Simulation summary

## SrCuN [Pnma], anion: N
DFT-r2SCAN results
hydrolysis reaction energy ΔE for NH3 generation: -3.16 eV per H₂O